rhombohedral Ba2Mg5Zn12 in R-3m by DFT-r2SCAN -> maximum ρλ over the transport axes 26.5 ×10⁻¹⁶ Ω m²
hexagonal ScWC2 in P63/mmc by DFT-r2SCAN -> maximum ρλ over the transport axes 20.2 ×10⁻¹⁶ Ω m²
Ca2Zn3Ga4Ge in P-4m2 by DFT-r2SCAN -> maximum ρλ over the transport axes 110 ×10⁻¹⁶ Ω m²
K4PaNp3S8 in R-3m by r2SCAN+rVV10 -> maximum ρλ over the transport axes 126 ×10⁻¹⁶ Ω m², current spin polarization 100 %
LiRh3Cd4 in I4/mmm by DFT-r2SCAN -> maximum ρλ over the transport axes 17.3 ×10⁻¹⁶ Ω m²
tetragonal ZrTaCu2Ge4 in P4mm by DFT-r2SCAN -> maximum ρλ over the transport axes 85.5 ×10⁻¹⁶ Ω m²
tetragonal TaRh4Zn3 in P4/mmm by DFT-r2SCAN -> maximum ρλ over the transport axes 27.2 ×10⁻¹⁶ Ω m²
monoclinic Ta4Nb2C5 in C2/m by DFT-r2SCAN -> maximum ρλ over the transport axes 22.8 ×10⁻¹⁶ Ω m²